First-principles data

According to MS1, CaNbNO2 [P4mm] has a cell volume V (5 atoms) of 69.47 Å³ and a volume per atom of 13.89 Å³.